SevenNet-l3i5 (machine-learned potential) run on MgZr3Rh4 in R-3m finished: cell volume V (hexagonal axes) = 420.7 Å³, number of formula units Z = 3, volume per atom = 17.53 Å³
r2SCAN meta-GGA run on CaZn2Si in R-3m finished: cell volume V (hexagonal axes) = 239.4 Å³, number of formula units Z = 3
HSE06 hybrid DFT run on ZnGeN2 in R-3m finished: cell volume V (hexagonal axes) = 113.5 Å³, number of formula units Z = 3
PET-OMat-S (machine-learned potential) run on erbium monophosphide (ErP) in Fm-3m (remark: not the ground state) finished: cell volume V = 176.9 Å³, number of formula units Z = 4